- Sc4S3 in Cmmm: DFT-r2SCAN superconducting critical temperature T_c at μ* = 0.10 0.44 K, superconducting critical temperature T_c at μ* = 0.16 0.00 K
- Cu3Ag in P4/mmm: DFT-r2SCAN electron-phonon resistivity at 300 K 2.4 uOhm cm
- Pd8TeSe2 in C2/m: DFT-r2SCAN 4d-projected electron count per Pd site in the occupied bands 9.3, normalized first moment of the occupied Pd 4d projected density of states about E_F -2.75 eV, 5s-projected electron count per Te site in the occupied bands 1.7, normalized first moment of the occupied Te 5s projected density of states about E_F -12.71 eV, 5p-projected electron count per Te site in the occupied bands 3.9, normalized first moment of the occupied Te 5p projected density of states about E_F -5.36 eV
- monoclinic C₉H₉ClO₃ in P2₁: r²SCAN+rVV10 shifted to the HSE06 gap photon energy hν at the 1 per micron onset of direct absorption 4.41 eV, calculated absorption onset relative to the band gap 0.11 eV, photon energy hν at the 10 per micron onset of direct absorption 4.82 eV, absorption coefficient at 589 nm from direct transitions 0.00 per μm, ideal PCE at 0.5 μm absorber thickness (direct transitions only) 0.0 %